{"compound": "monoclinic NiPd3Pt4", "space_group": "C2/m", "method": "r²SCAN", "ΔE_hull [meV atom⁻¹]": 28, "atomization energy per atom [eV atom⁻¹]": 5.01, "DOS at E_F [per eV per atom]": 1.26, "bare electronic specific heat coefficient γ [mJ/(mol K²)]": 23.84, "volumetric mass density [g cm⁻³]": 16.37, "SOC-corrected formation energy [eV atom⁻¹]": -0.050}
{"compound": "SrAg5", "space_group": "P6/mmm", "method": "r²SCAN, harmonic, at constant volume", "harmonic heat capacity at 298 K by r2SCAN [J/(mol K)]": 146.4}
{"compound": "trigonal SnSi5", "space_group": "P3m1", "method": "PET-OMAD-S (machine-learned potential)", "lowest optical phonon frequency at Γ (imaginary shown as negative) [cm-1]": 57.80, "mean linear expansion coefficient α at room temperature [×10⁻⁶ K⁻¹]": 1.345, "linear thermal expansion coefficient perpendicular to the c axis at room temperature [×10⁻⁶ K⁻¹]": 1.998, "c-axis coefficient of thermal expansion (CTE) at room temperature [×10⁻⁶ K⁻¹]": 0.038, "Grüneisen γ(300 K)": 0.193, "isobaric heat capacity at room temperature [J/(mol K)]": 126.30}
{"compound": "monoclinic Y5Mo2O12", "space_group": "C2/m", "method": "r²SCAN, quasi-harmonic to first order, at constant pressure, with the electrons' part, if any", "C_P (r²SCAN, T = 300 K) [J/(mol K)]": 376}
{"compound": "amorphous Zr78Ta22 oxide", "method": "r²SCAN+rVV10", "remark": "a learned potential made the glass", "vibrational entropy (300 K) [k_B per atom]": 2.31, "ZPE [meV atom⁻¹]": 69.0}
{"compound": "monoclinic bismuth dioxide", "space_group": "C2/c", "method": "r²SCAN", "constant-volume heat capacity (Cv, 50 K) [k_B per atom]": 0.59, "constant-volume heat capacity (Cv, 100 K) [k_B per atom]": 1.23, "constant-volume heat capacity (Cv, 200 K) [k_B per atom]": 2.03, "constant-volume heat capacity (Cv, 298 K) [k_B per atom]": 2.44, "constant-volume heat capacity (Cv, 600 K) [k_B per atom]": 2.83, "constant-volume heat capacity (Cv, 1000 K) [k_B per atom]": 2.93}
{"compound": "Ti3AlO", "space_group": "Cmcm", "method": "r²SCAN", "ΔE_hull [meV atom⁻¹]": 2, "atomization energy per atom [eV atom⁻¹]": 5.48, "DOS at E_F [per eV per atom]": 0.57, "bare electronic specific heat coefficient γ [mJ/(mol K²)]": 6.70, "volumetric mass density [g cm⁻³]": 4.52}
{"compound": "orthorhombic Ba2ZnSi", "space_group": "Amm2", "method": "r²SCAN", "ΔE_hull [meV atom⁻¹]": 59, "atomization energy per atom [eV atom⁻¹]": 2.90, "DOS at E_F [per eV per atom]": 0.30, "bare electronic specific heat coefficient γ [mJ/(mol K²)]": 2.80, "volumetric mass density [g cm⁻³]": 4.51}
{"compound": "Cu3Al:Au,Zn (7 Au_Cu per 18 Cu sites, 3 Zn_Al per 6 Al sites)", "method": "r²SCAN", "relative formation volume ΔV_f/V_elements [%]": -2.29, "heat of formation (ΔH_form) [eV/atom]": -0.186, "energy relative to the lowest-energy decomposition products [eV/atom]": -0.010}
{"compound": "cubic MgLaYAl", "space_group": "F-43m", "method": "PET-OMAD-S (machine-learned potential)", "lowest optical phonon frequency at Γ (imaginary shown as negative) [cm-1]": 132.6, "mean linear expansion coefficient α at room temperature [×10⁻⁶ K⁻¹]": 13.23, "Grüneisen γ(300 K)": 1.229, "isobaric heat capacity at room temperature [J/(mol K)]": 96.48, "entropy S at T = 298.15 K [J/(mol K)]": 149.60}
{"compound": "anti-CdI2-type dititanium oxide (Ti2O)", "system": "-0.5% uniaxial strain along [0001]", "method": "PBEsol+DMFT", "Sommerfeld coefficient γ [mJ/(mol K²)]": 2.904}
{"compound": "TbO(OH)", "space_group": "P21/m", "method": "r²SCAN", "constant-volume heat capacity (Cv, 50 K) [J/(mol K)]": 11.2, "constant-volume heat capacity (Cv, 100 K) [J/(mol K)]": 29.6, "constant-volume heat capacity (Cv, 200 K) [J/(mol K)]": 57.2, "constant-volume heat capacity (Cv, 298 K) [J/(mol K)]": 71.2, "constant-volume heat capacity (Cv, 600 K) [J/(mol K)]": 85.2, "constant-volume heat capacity (Cv, 1000 K) [J/(mol K)]": 90.0}